Computed values

At the r2SCAN+rVV10 level, InPtTe4 [#12] (remark: metallic, and in good metals electrons carry most of the heat) shows a bulk over shear modulus of 2.37, a longitudinal sound speed of 3.11 km/s, a transverse sound speed of 1.62 km/s, a mean sound speed of 1.81 km/s, a Debye temperature of 178 K and a minimum lattice thermal conductivity of 0.39 W/(m K).
According to r2SCAN+rVV10 with HSE06 band edges, MoO3 on CdI2 (remark: unreliable, as it has next to no gap) has an electron barrier from the lower sheet into the upper of -2.63 eV.
At the DFT (r2SCAN) level, Ca3SeS2 [#71] shows a mean Bader charge (Ca) of 1.52 e, a mean Bader charge (Se) of -1.49 e and a mean Bader charge (S) of -1.53 e.
At the DFT (PBEsol) level, Cs4TlCl5 [I4] (+1.2% uniaxial strain along [100]) shows a volume of 39 Å³/atom.
According to r2SCAN+rVV10, K2ReI2Cl4 [I4/mmm] has an energy above hull of 30 meV/atom, a cohesive energy of 3.32 eV/atom, a density of 3.99 g/cm³ and a formation energy with spin-orbit coupling of -1.312 eV/atom.
According to DFT (r2SCAN), Zn3Ni4Nb2 [#164] has a unscreened plasma energy of free electrons of 3.39 eV, a least unscreened plasma energy over polarisations of 3.24 eV, a lowest plasmon of 15.35 eV, a sunlight absorbed by an opaque piece of 44 %, a daylight through a 10 nm film of 18 % and a width of hyperbolic range of 0.00 eV.
According to r2SCAN+rVV10, against HSE06's band edges, the hydrogen interstitial (H(i)) in Se4S [#154] (remark: relaxed again to a volume 9% smaller than its try's) has a defect's donor level, below the conduction-band bottom of 0.99 eV, a defect's acceptor level, above the valence-band top of 0.89 eV, a defect's deepest level, from the nearer band edge of 0.89 eV and a formation energy of interstitial H⁺ at the valence-band top of 0.81 eV.
At the hybrid DFT (HSE06) level, ZnCdK2As2 [#72] shows a calculated band gap of 1.1 eV.
At the DFT (r2SCAN) level, YAg3Pd4O12 [Im-3] shows an electrons per atom (filled shells, Ag 4d) of 9.3, a band centre from the Fermi level (filled shells, Ag 4d) of -4.30 eV, an electrons per atom (filled shells, Y 4d) of 1.0, a band centre from the Fermi level (filled shells, Y 4d) of -4.06 eV, an electrons per atom (filled shells, Pd 4d) of 8.0 and a band centre from the Fermi level (filled shells, Pd 4d) of -4.05 eV.
At the DFT (r2SCAN) level, Zn2AuAg8 [#12] shows an electrons per atom (filled shells, Ag 4d) of 9.9, a band centre from the Fermi level (filled shells, Ag 4d) of -4.92 eV, an electrons per atom (filled shells, Au 5d) of 9.8, a band centre from the Fermi level (filled shells, Au 5d) of -4.66 eV, an electrons per atom (filled shells, Zn 3d) of 10 and a band centre from the Fermi level (filled shells, Zn 3d) of -7.69 eV.
At the DFT (r2SCAN) level, Ca2PtZn [Amm2] shows a nearest neighbours (Pt–Zn) of 2.53 Å, a nearest neighbours (Ca–Zn) of 3.03 Å and a nearest neighbours (Ca–Pt) of 3.06 Å.
At the DFT (r2SCAN) level, AlInMnS4 [#82] (T = 600 K) shows a frequency below which heat is carried in 100 nm grains (50%) of 48 cm-1 and a frequency below which heat is carried in 100 nm grains (90%) of 98 cm-1.
According to r2SCAN+U+rVV10, RbMnBr3 (rubidium manganese bromide) [#185] has a bulk over shear modulus of 2.89, a longitudinal sound speed of 2.60 km/s, a transverse sound speed of 1.26 km/s, a mean sound speed of 1.42 km/s, a Debye temperature of 135 K and a minimum lattice thermal conductivity of 0.29 W/(m K).
At the optB88-vdW level, GaInRb2As2O [#8] shows an electron effective mass of 0.14 m_e.
According to HSE06 with spin–orbit coupling, holes in Li8SnO6 (octalithium stannate) [#148] has a highest power factor over relaxation time (300 K) of 35 ×10¹⁰ W/(m K² s), a highest power factor over relaxation time (600 K) of 46 ×10¹⁰ W/(m K² s) and a highest power factor over relaxation time (900 K) of 47 ×10¹⁰ W/(m K² s).
At the r2SCAN+rVV10 level, Bi2Mg [#63] shows a states at the Fermi level of 0.52 per eV per atom.
At the DFT (r2SCAN) level, SnMnTi [#194] shows a field gradient Vzz (Ti) of -1.65 ×10²¹ V/m², a field gradient's asymmetry (Ti) of 0.00, a quadrupole coupling size (Ti) of 9.85 MHz, a highest NQR line (Ti) of 2.11 MHz, a field gradient Vzz (Mn) of 3.09 ×10²¹ V/m² and a field gradient's asymmetry (Mn) of 0.00.
At the PET-OMat-S (machine-learned potential) level, scheelite-type barium tungstate (ε_biax = +3% in the (001) plane) shows an energy relative to the unstrained cell of 8.789 meV/atom and a mean in-plane stress, positive in tension of 2.482 GPa.
According to HSEsol, CrAs2 (chromium diarsenide) [#12] (+4.5% [001] uniaxial strain, lateral dimensions fixed) has a density of states within about 0.2 eV of the Fermi level of 0.096 states/eV per atom, an energy relative to the unstrained cell of 26.64 meV/atom and a uniaxial stress, positive in tension of 12.75 GPa.
According to r2SCAN+rVV10, C9H9NO3 [P-1] has an electrons per atom (filled shells, N 2p) of 1.9 and a band centre from the valence band top (filled shells, N 2p) of -7.93 eV.
At the r2SCAN+U level, TiNiZnO4 [#91] shows an electrons per atom (filled shells, O 2p) of 5.1 and a band centre from the valence band top (filled shells, O 2p) of -3.02 eV.
According to DFT (r2SCAN), CuNi2 [#164] has a field gradient Vzz (Ni) of -1.58 ×10²¹ V/m², a field gradient's asymmetry (Ni) of 0.00, a quadrupole coupling size (Ni) of 6.19 MHz, a highest NQR line (Ni) of 3.10 MHz, a field gradient Vzz (Cu) of -0.42 ×10²¹ V/m² and a field gradient's asymmetry (Cu) of 0.00.
According to r2SCAN+U, AlVO3 [P-1] has a formation energy of -2.9 eV/atom.
According to DFT (LDA), AgAuSrO2 [C2/c] has a lowest optical phonon at the zone centre (negative if imaginary) of 33.99 cm⁻¹.